Simulation summary

crystal	space group	system	measured	method	remark	result
Mg2Ge2SeS2Te3	Cm	-	-	DFT-r2SCAN	-	Se–neighbour distance averaged over the 3 closest atoms 2.666 Å; S–neighbour distance averaged over the 3 closest atoms 2.509 Å
Ca3YAu4	Im-3m	-	-	DFT-r2SCAN	-	unscreened Drude plasma energy 6.22 eV; lowest plasmon excitation energy 11.01 eV; plasmonic figure of merit −ε′/ε″ at 633 nm 0.99; opaque-surface solar absorptance α_sol 32 %; fraction of daylight transmitted by a 10-nm-thick film 60 %; average interband ε₂ between 800 and 2500 nm 7.6
C2H4N12	P21/c	-	-	r2SCAN+rVV10	-	electron effective mass m* 15.00 mₑ
LiSr4B3N6	Im-3m	-	-	DFT-r2SCAN	-	calculated smallest direct gap 3.48 eV
sapphire (alumina)	-	Al-site Si complexed with Al-site C	-	DFT-HSE06	C_Al–Si_Al(-3) has rearranged away from the named sites; the host may rearrange around C_Al–Si_Al(-3); the host may rearrange around C_Al(-3)	association energy for C_Al^3- + Si_Al^0 → (C_Al-Si_Al)^3- (positive means attraction) 3.58 eV
NaBS2O8	P2/c	O-site F, 4g site at (0.16, 0.15, 0.99)	-	r2SCAN with HSE06 band edges	-	transition level ε(1-/0) measured from the VBM 4.67 eV; transition level ε(1-/0) measured down from the CBM 3.57 eV
non-crystalline tantalum bismuth oxide (Bi/(Ta+Bi) = 0.2)	-	-	-	r2SCAN+rVV10	a learned potential made the glass	isochoric specific heat capacity from harmonic phonons at 500 K 0.327 J g⁻¹ K⁻¹; isochoric specific heat capacity from harmonic phonons at 600 K 0.338 J g⁻¹ K⁻¹
V3Cr3Si2	R32	-	-	DFT-r2SCAN	-	ω_p 2.99 eV; root-mean-square Fermi velocity 3.10 ×10⁵ m/s; electrical resistivity times electron MFP 17.3 ×10⁻¹⁶ Ω m²; lowest free-carrier plasma energy 2.97 eV; maximum plasma energy ħω_p 3.02 eV; resistivity–mean free path product along the best axis 17.0 ×10⁻¹⁶ Ω m²
InGa2Bi2	P4/mbm	-	-	r2SCAN+rVV10	-	V/N 26 Å³ per atom
La5AuSe4	Immm	-	-	r2SCAN+rVV10	-	interband contribution to ε_2 at 0.5 eV 50; interband contribution to ε_2 at 0.75 eV 43; interband contribution to ε_2 at 1 eV 27; interband contribution to ε_2 at 1.25 eV 13; interband contribution to ε_2 at 1.5 eV 8.9; interband contribution to ε_2 at 2 eV 3.4
AgBiOSe	P4/nmm	-	-	DFT-r2SCAN	-	dimensionless Fröhlich coupling strength for electrons 0.931; binding energy of the electron polaron 24 meV; electron-polaron mass m_pol 0.23 mₑ; Fröhlich electron-phonon coupling parameter for holes 1.70; hole polaron stabilization energy 45 meV; polaronic hole mass 0.79 mₑ
NaTlOsBr6	P-31c	-	-	r2SCAN+rVV10	-	main component V_zz of the EFG tensor at Br 38.0 ×10²¹ V/m²; absolute value of eQV_zz/h at the bromine nucleus 283 MHz; highest ν_NQR(Br) 143 MHz
CdNiGa4O8	R3m	-	-	r2SCAN+U	-	electron effective mass m* 0.26 mₑ
Ca2MgTaO6	P21/c	-	-	DFT-r2SCAN	-	calculated VBM–CBM gap 0.0 eV
Pb4Sn2S2TeSe3	C2	-	-	HSE12	doubtful	electron effective mass m* 0.15 mₑ
hexagonal WC	P-6m2	electrons	-	HSE06+SOC	-	thermopower at 600 K for a doping level of 1e+18 cm⁻³ 7 μV/K; thermopower at 600 K for a doping level of 1e+19 cm⁻³ 7 μV/K; thermopower at 600 K for a doping level of 1e+20 cm⁻³ 6 μV/K; thermopower at 600 K for a doping level of 1e+21 cm⁻³ -1 μV/K
Mg3MoN3	Cmcm	-	-	DFT-r2SCAN	-	energy above hull (E_hull) 217 meV/atom; crystal binding energy relative to isolated atoms 4.32 eV atom⁻¹; density 4.19 g/cm3
ferroelectric lithium niobate	R3c	-	formation enthalpy -2.8299 eV/atom (hexagonal, 298 K)	DFT-r2SCAN	-	ΔH_f -2.8 eV atom⁻¹
BaPt2Ge	Pmmn	-	-	DFT-r2SCAN	-	occupation n_4p per Ge atom 3.1; occupied Ge 4p band centre relative to E_F -3.93 eV
MgZn2Rh3O8	R-3m	-	-	DFT-r2SCAN	-	maximum sphere-projected spin moment 0.17 μB
Nb2PdS6	C2/m	holes	-	HSE06+SOC	-	(PF/τ)_max (300 K) 8.0 ×10¹⁰ W/(m K² s); (PF/τ)_max (600 K) 16 ×10¹⁰ W/(m K² s); (PF/τ)_max (900 K) 19 ×10¹⁰ W/(m K² s)
PdAu2In4	R-3m	-	-	SevenNet-l3i5 (machine-learned potential)	-	Voigt–Reuss–Hill shear modulus 11.02 GPa; Hill-averaged Young's modulus 31.37 GPa; C11 76.79 GPa; C12 62.09 GPa; C13 60.44 GPa; C33 98.00 GPa
Ti2W	P21/m	-	-	DFT-r2SCAN	-	Ti–W nearest-neighbor distance 2.62 Å; first-neighbor distance r(Ti–Ti) 2.66 Å; first-neighbor distance r(W–W) 2.67 Å
trigonal MgAl2C2(10-11) grown on monoclinic zinc metasilicate (110)	-	-	-	r2SCAN+rVV10	-	work of interfacial separation 1.87 J m⁻²; shortest nearest-neighbor distance across the interface 1.76 Å; interface dipole -2.07 eV